First-principles data

Within r2SCAN, YBi2O4Se (P4/mmm, #123) is found to have a volume of the unit cell of 136.6 Å³ and a number of atoms in the cell of 8.
hafnium silicate (HfSiO4) (F-43m, #216) was studied in PBEsol, where its volume of the unit cell equals 554.6 Å³, its number of formula units Z equals 4 and its volume per atom equals 23.11 Å³.
Within r2SCAN, Zr2AuAg (Cmmm, #65) is found to have a volume of the unit cell of 155.9 Å³ and a number of atoms in the cell of 8.
Li6OTe2 (P-3m1) was studied in r2SCAN, where its volume of the unit cell (Z = 1) equals 147.7 Å³.
Within SevenNet-0 (machine-learned potential), zinc blende hafnium carbide (F-43m, #216) is found to have a volume of the unit cell (8 atoms) of 128.3 Å³.
MgCu2Zn3 (P6/mmm, #191) was studied in r²SCAN+SOC, where its volume of the unit cell (6 atoms) equals 88.40 Å³ and its volume per atom equals 14.73 Å³.
dinickel germanide (Ni2Ge) (P-62m, #189) was studied in MACE-MPA-0 (machine-learned potential), where its volume of the unit cell (9 atoms) equals 107.4 Å³ and its volume per atom equals 11.93 Å³.
Ti2MoPt (P4/mmm, #123) was studied in HSEsol, where its volume of the unit cell (4 atoms) equals 60.51 Å³.
Zn2Cd4Se3Te3 (Cm, #8) was studied in PET-MAD-S 1.6 (machine-learned potential), where its volume of the unit cell equals 712.8 Å³ and its number of atoms in the cell equals 24.
BaGa2B2Se7 (R32, #155) was studied in HSE06, where its volume of the unit cell (hexagonal axes, Z = 3) equals 1182 Å³.
Ti4NbWAl6 (C2/m, #12) was studied in PBEsol, where its volume of the unit cell equals 375.7 Å³, its number of atoms in the cell equals 24 and its volume per atom equals 15.66 Å³.
Within PBEsol, rock salt titanium carbide (Fm-3m, #225) is found to have a volume of the unit cell (8 atoms) of 79.10 Å³.
Within HSE06, SrPdGa (P-62m, #189) is found to have a volume of the unit cell of 203.2 Å³ and a number of formula units Z of 3.
Within PBEsol, AlHfPd2 (P4/mmm, #123) is found to have a volume of the unit cell (Z = 1) of 62.53 Å³.
La2Ag3AuSi4 (C222, #21) was studied in HSE12, where its volume of the unit cell equals 392.4 Å³ and its number of formula units Z equals 2.
L11 PtCu was studied in MEAM (force field), where its volume of the unit cell (hexagonal axes) equals 82.90 Å³, its number of atoms in the cell equals 6 and its volume per atom equals 13.82 Å³.
MgBi2F8 (C2/m, #12) was studied in optB86b-vdW, where its volume of the unit cell equals 312.8 Å³ and its number of atoms in the cell equals 22.
Within r²SCAN+rVV10, europium thiosilicate (Eu2SiS4) (P21/m, #11) is found to have a volume of the unit cell of 323.4 Å³ and a number of atoms in the cell of 14.
Within r2SCAN, Zr2Ti3Co2 (C2/m, #12) is found to have a volume of the unit cell (14 atoms) of 233.5 Å³.
Within r2SCAN, NaCuHfS3 (Cmcm, #63) is found to have a volume of the unit cell (Z = 4) of 463.2 Å³.
Sb2AsTe (P-3m1, #164) was studied in r²SCAN+rVV10, where its volume of the unit cell (Z = 6) equals 695.8 Å³.
Within PET-MAD-S 1.6+D3(BJ) (machine-learned potential), AlIn2GaSe2S2 (Cm, #8) is found to have a volume of the unit cell (16 atoms) of 391.4 Å³ and a volume per atom of 24.46 Å³.
La3AlO (Cmcm, #63) was studied in r2SCAN, where its volume of the unit cell equals 517.7 Å³ and its number of atoms in the cell equals 20.
Ba3LaCuAs4 (P21/c) was studied in r2SCAN, where its volume of the unit cell (Z = 8) equals 2272 Å³.